Calculated properties

Crystal; Space group; Theory; Result
TaVC2; P4/mmm; PET-OMat-S (machine-learned potential); "unit-cell volume 41.19 Å³; number of formula units Z 1"
ScPtPdIn; #216; HSE12; "unit-cell volume 279.3 Å³; number of atoms in the cell 16"
PtCu2; C2/m; PBEsol; "unit-cell volume (12 atoms) 151.9 Å³; volume per atom 12.66 Å³"
InV₂O₆; #12; HSE06; "unit-cell volume 206.6 Å³; number of atoms in the cell 18"
BaZn₂; #74; r2SCAN; "unit-cell volume (12 atoms) 309.0 Å³; volume per atom 25.75 Å³"
Cd₄HgS₄Te; #119; PET-MAD-S 1.6 (machine-learned potential); "unit-cell volume 545.8 Å³; number of formula units Z 2"
Sr₂OCl₂; #65; PBE; "unit-cell volume (10 atoms) 248.6 Å³; volume per atom 24.86 Å³"
AlIn₃Br₁₂; #5; HSE06+D3; "unit-cell volume 1013 Å³; number of atoms in the cell 32; volume per atom 31.65 Å³"
LiVOsSn; #216; PBEsol; "unit-cell volume (16 atoms) 233.0 Å³; volume per atom 14.56 Å³"
Sn₂ScTaO₆; #123; PBE; unit-cell volume (Z = 1) 135.9 Å³
Sc3GaAlSb5; Imm2; PBEsol; "unit-cell volume (20 atoms) 649.5 Å³; volume per atom 32.47 Å³"
In₃Al₁₁O₁₈; #155; r2SCAN+rVV10; "unit-cell volume (hexagonal axes) 1127 Å³; number of formula units Z 3; volume per atom 11.74 Å³"